Simulation summary

Within r²SCAN shifted to the HSE06 gap, SrCu2F11 [I4/mcm] is found to have a calculated onset above band gap of 0.09 eV, an onset of direct absorption at 10 per μm of 2.70 eV, a direct absorption at 589 nm of 0.00 per μm and an efficiency of an ideal solar cell 0.5 μm thick by direct absorption of 11.7 %. Within r²SCAN+rVV10 shifted to the HSE06 gap, LiBaP [P-6m2] is found to have a calculated onset above band gap of 0.02 eV, an onset of direct absorption at 10 per μm of 2.29 eV, a direct absorption at 589 nm of 4.4 per μm and an efficiency of an ideal solar cell 0.5 μm thick by direct absorption of 32.2 %.